crystal & space group & theory & remark & result \\
\hline
Cs3BaBiZrTe3 & P21/c & r²SCAN & - & total moment μ$_{tot}$ 0.00 μB per formula unit \\
Ca3CdO & Pm-3m & PBEsol & - & magnetic moment 0.00 μB per formula unit \\
LaSnI & P4/nmm & r2SCAN+rVV10 & - & magnetic moment per formula unit 0.00 μB \\
GdIn$_{3}$Ga$_{8}$F$_{36}$ & #150 & r²SCAN & the magnetic order is undecided & magnetic moment 7.00 μB per formula unit \\
Cu$_{2}$FeInSe$_{4}$ & #121 & r²SCAN & - & total magnetic moment per formula unit 0.00 μB \\
half-Heusler GdNiBi & - & PBE & other calculations of this phase find no net moment & magnetic moment 7.00 μB per formula unit \\
VSe & #194 & r²SCAN & - & total moment μ$_{tot}$ 0.00 μB per formula unit \\
Mg$_{4}$Ga$_{8}$Sn$_{3}$SiN$_{16}$ & #119 & r2SCANh & - & total magnetic moment 0.00 μB per formula unit \\
NdAuIn$_{3}$ & #107 & PBEsol+U & another spin order may be lower & net magnetic moment per f.u. 1.05 μB \\
Y$_{4}$FeGa$_{12}$ & #229 & r²SCAN & - & total moment μ$_{tot}$ 1.91 μB per formula unit \\
CoAlO$_{2}$(OH)$_{2}$ & #11 & r2SCAN+rVV10 & - & total magnetic moment per formula unit 0.00 μB \\
CsCo$_{2}$As$_{2}$ & #139 & r²SCAN & - & total magnetic moment per formula unit 0.00 μB \\
NdScOS$_{2}$ & #129 & HSE06 & another spin order may be lower & magnetic moment per formula unit 2.94 μB \\
FeF$_{3}$ & #204 & HSE06 & - & total spin moment per formula unit 0.00 μB \\
brannerite-type MnV$_{2}$O$_{6}$ & #12 & r²SCAN & the magnetic order is undecided & total magnetic moment per formula unit 0.00 μB \\
CuAgSe$_{4}$O$_{10}$ & #2 & HSE06+D3(BJ) & - & net magnetic moment 0.00 μB per formula unit \\
Ca2MnBiO6 & C2/m & PBEsol & other calculations of this phase find no net moment & magnetic moment 2.74 μB per formula unit \\
Ni$_{2}$Pd$_{3}$ & #129 & r²SCAN & - & total spin moment 2.68 μB/formula unit \\
Ni$_{2}$IrGa & #123 & r²SCAN & - & magnetic moment 1.05 μB/formula unit \\
NaAg$_{2}$PuCl$_{6}$ & #148 & r2SCAN+U & - & total spin moment 5.0 μB/formula unit \\
CsZnAlAs$_{2}$ & #119 & r2SCAN+rVV10 & - & magnetic moment 0.00 μB/formula unit \\
Pt4PdNi5 & P4/mmm & OFR2 & - & net magnetic moment 5.42 μB per formula unit \\
TiSn2O4 & P42/mbc & r²SCAN & - & total spin moment per formula unit 0.00 μB \\
BaCaSn$_{2}$ & #59 & r²SCAN & - & magnetic moment 0.00 μB/formula unit \\
Cs$_{2}$CuZn$_{2}$Se$_{4}$ & #72 & r2SCAN+rVV10 & - & total moment μ$_{tot}$ 0.00 μB per formula unit \\
Sr$_{15}$Ni$_{16}$ZrO$_{48}$ & #1 & r2SCAN+U & the magnetic order is undecided & magnetic moment 0.00 μB/formula unit \\
CaFeTeO$_{6}$ & #5 & r²SCAN & - & magnetic moment per formula unit 0.00 μB \\
HTT La$_{2}$NiO$_{4}$ & - & r2SCAN0 & - & net magnetic moment 0.00 μB/formula unit \\
NiInGaF6 & P312 & r2SCAN+U & - & net magnetic moment per f.u. 2.00 μB \\
HgO & #151 & r2SCAN+D4 & - & total moment μ$_{tot}$ 0.00 μB per formula unit \\
MnIn$_{3}$Br$_{5}$ & #140 & r2SCAN+U+rVV10 & - & total moment μ$_{tot}$ 0.00 μB per formula unit \\
RuBrCl2 & Ama2 & r2SCAN+rVV10 & - & total moment μ$_{tot}$ 0.4 μB per formula unit \\